Simulation summary

normal spinel MgIn₂O₄; HSE06 hybrid DFT; calculated least direct gap: 3.54 eV; calculated band gap with spin-orbit coupling: 3.54 eV
Sr₇ZrSi₆O₂₁ (R3̄); HSE06 hybrid DFT; calculated least direct gap: 6.21 eV; calculated band gap with spin-orbit coupling: 6.21 eV
PuBr₂Cl₆ (C2/c); HSE06 hybrid DFT; calculated least direct gap: 1.57 eV
BaMnVF7 (C2/c); HSE06 hybrid DFT; calculated least direct gap: 3.38 eV
AuIrS2 (P2/c); HSE06 hybrid DFT; calculated least direct gap: 1.28 eV; calculated band gap with spin-orbit coupling: 1.27 eV; calculated least direct gap with spin-orbit coupling: 1.27 eV
akimotoite (MgSiO₃) (R3̄); HSE06 hybrid DFT; calculated least direct gap: 8.27 eV [observed: MgSiO3 (enstatite, Pbca): band gap = 8.8 eV (300 K, normal-incidence specular reflectance)]
Ba₃B₂Te₆ (R3̄c); HSE06 hybrid DFT; calculated least direct gap: 2.46 eV
calcite-type ScBO3 (R-3c); HSE06 hybrid DFT; calculated least direct gap: 6.30 eV; calculated band gap with spin-orbit coupling: 6.30 eV
SrCuAlSe₃ (P2₁/m); HSE06 hybrid DFT; calculated least direct gap: 1.76 eV; calculated band gap with spin-orbit coupling: 1.75 eV
Fe₁₃Ti₇O₃₀ (P1); r²SCAN+U; calculated least direct gap: 0.78 eV
RbLiPbO₃ (P2₁/m); r2SCAN meta-GGA; calculated least direct gap: 1.87 eV; calculated band gap with spin-orbit coupling: 1.75 eV
Cu2ZnSiTeSe3 (P1); r²SCANh; calculated least direct gap: 1.73 eV; calculated band gap with spin-orbit coupling: 1.65 eV; density: 5.42 g/cm³; energy above competing phases: 16 meV/atom